DFT results

## InP (indium(III) phosphide), indium-site tin (SnIn)
r2SCAN+rVV10 with HSE06 band edges results
remark: further charges may be stable
(+/0) donor level above the valence band: 1.41 eV
(+/0) donor level below the conduction band: 0.01 eV

## kesterite AgCuZnSnSe$_{4}$, tin-site aluminum (AlSn)
r2SCAN+rVV10 with HSE06 band edges results
(0/-) acceptor level above the valence band: 0.03 eV
(0/-) acceptor level below the conduction band: 0.76 eV

## InSe$_{3}$ (space group #1), selenium-site oxygen (OSe), 1a site at (0.56, 0.9, 0.86)
r2SCAN+rVV10 with HSE06 band edges results
remark: further charges may be stable
(+/0) donor level above the valence band: 0.15 eV
(+/0) donor level below the conduction band: 1.26 eV
(0/2-) transition level above the valence band: 0.90 eV
(0/2-) transition level below the conduction band: 0.50 eV

## ZnAsF5 (space group C2/c), interstitial F
r2SCAN with HSE06 band edges results
(+/-) transition level above the valence band: 2.97 eV
(+/-) transition level below the conduction band: 3.56 eV

## amorphous Ga$_{40}$O$_{60}$, gallium-site sulfur (SGa), avg. over sites
r²SCAN results
remark: the same calculation in HSE06 failed its lab check; a learned potential made the glass
(3+/2+) triple donor level above the valence band: 2.61 eV
(2+/+) double donor level above the valence band: 0.37 eV
(+/0) donor level above the valence band: 2.82 eV
(3+/+) transition level above the valence band: 1.49 eV

## brannerite-type cadmium metavanadate, oxygen-site fluorine (F$_{\mathrm{O}}$), 4i site at (0.33, 0, 0.87)
HSE results
remark: further charges may be stable
(+/0) donor level above the valence band: 2.03 eV
(+/0) donor level below the conduction band: 1.66 eV

## ordered W$_{0.5}$Mo$_{0.5}$S$_{2}$ (space group #38), molybdenum self-interstitial (Mo$_{\mathrm{i}}$)
HSE results
(+/0) donor level above the valence band: 1.15 eV
(+/0) donor level below the conduction band: 0.39 eV
(0/-) acceptor level above the valence band: 1.44 eV
(0/-) acceptor level below the conduction band: 0.09 eV

## YPSe3S (space group P-1), interstitial H
r2SCAN+rVV10 with HSE06 band edges results
remark: further charges may be stable
(+/-) transition level above the valence band: 1.54 eV
(+/-) transition level below the conduction band: 0.60 eV

## Ba3SrO4 (space group Cmmm), K on Ba's site, site 2a at 0 0 0
HSE results
remark: further charges may be stable
(0/-) acceptor level above the valence band: 0.00 eV
(0/-) acceptor level below the conduction band: 3.40 eV

## amorphous La$_{40}$O$_{60}$, lanthanum-site nickel (NiLa), avg. over sites
r²SCAN results
remark: the same calculation in HSE06 failed its lab check; a learned potential made the glass
(+/0) donor level above the valence band: 0.37 eV
(0/-) acceptor level above the valence band: 1.21 eV
(-/2-) double acceptor level above the valence band: 2.58 eV
(+/-) transition level above the valence band: 0.79 eV

## monoclinic digallium triselenide, interstitial hydrogen (H$_{\mathrm{i}}$)
r2SCAN with HSE06 band edges results
(+/-) transition level above the valence band: 1.50 eV
(+/-) transition level below the conduction band: 0.60 eV

## Ge4Se9 (space group Pca21), As on Se's site, site 4a at 0.15 0.3 0.09
DD-RSH-CAM results
(+/0) donor level above the valence band: 1.10 eV
(+/0) donor level below the conduction band: 1.92 eV
(0/-) acceptor level above the valence band: 1.83 eV
(0/-) acceptor level below the conduction band: 1.19 eV

## monoclinic hafnia (space group #14), complex of hafnium-site yttrium and hafnium-site niobium (YHf–NbHf)
HSE results
(+/0) donor level above the valence band: 0.28 eV
(+/0) donor level below the conduction band: 5.41 eV
(0/-) acceptor level above the valence band: 4.02 eV
(0/-) acceptor level below the conduction band: 1.67 eV
(-/2-) double acceptor level above the valence band: 4.76 eV
(-/2-) double acceptor level below the conduction band: 0.93 eV

## wurtz-stannite Li$_{2}$CdSnS$_{4}$, tin on the lithium site (SnLi)
HSE results
remark: further charges may be stable
(3+/+) transition level above the valence band: 1.06 eV
(3+/+) transition level below the conduction band: 2.01 eV
(+/-) transition level above the valence band: 2.70 eV
(+/-) transition level below the conduction band: 0.36 eV

## ordered In$_{0.5}$Al$_{0.5}$P (space group #122), phosphorus on the indium site (PIn)
HSE results
(2+/+) double donor level above the valence band: 1.02 eV
(2+/+) double donor level below the conduction band: 1.34 eV
(+/0) donor level above the valence band: 1.33 eV
(+/0) donor level below the conduction band: 1.03 eV
(0/-) acceptor level above the valence band: 2.00 eV
(0/-) acceptor level below the conduction band: 0.35 eV

## MoSeS (molybdenum sulfide selenide) (space group #164), interstitial hydrogen (H$_{\mathrm{i}}$)
r2SCAN+rVV10 with HSE06 band edges results
remark: further charges may be stable
(+/-) transition level above the valence band: 1.09 eV
(+/-) transition level below the conduction band: 0.20 eV